DFT results

| Formula | Space group | System | Functional | Result |
|---|---|---|---|---|
| ScRhAu2 | P4/mmm | +3% uniaxial strain along [110], other dimensions held | DFT-r2SCAN | ⟨d_NN⟩ 2.798 Å; shortest center-to-vertex distance in the Au coordination polyhedron 2.798 Å; maximum first-shell Au–neighbour separation r_max 2.915 Å |
| Sn₂Ag₂Ba₃ (010) surface | C2/m | 7.4 Å slab | DFT-r2SCAN | ⟨d_NN⟩ 3.071 Å; distance between the top and bottom atomic planes of the slab 5.012 Å; minimum interatomic distance 2.805 Å |
| pentacopper silicide (Cu₅Si) | P6̄2m | (101̄0) surface plane, 15.2 Å slab | DFT-r2SCAN | ⟨d_NN⟩ 2.459 Å; distance between the top and bottom atomic planes of the slab 13.78 Å; minimum interatomic distance 2.376 Å |
| GaAl2N3 | P31m | (10-10) surface, 14.1 Å film | DFT-r2SCAN | ⟨d_NN⟩ 1.867 Å; distance between the top and bottom atomic planes of the slab 12.50 Å; minimum interatomic distance 1.786 Å |